At the HSE level, As on N's site next to Mg on Ga's site in wurtzite GaN (P63mc) (remark: As_N–Mg_Ga can rearrange into a lower defect) shows an E_b (> 0 is attractive) for Fermi level in the middle of the gap of -0.17 eV, an E_b (> 0 is attractive) for Fermi level at the conduction band minimum of -0.17 eV and an E_b (> 0 is attractive) for neutral defects of 1.01 eV. According to HSE, the O-N pair (O_S–N_S) in 2H-moly disulfide (P6₃/mmc) (remark: N_S–O_S(0) has its parts in two layers) has an E_b (> 0 is attractive) for Fermi level at the valence band maximum of 0.00 eV and an E_b (> 0 is attractive) for neutral defects of 0.00 eV.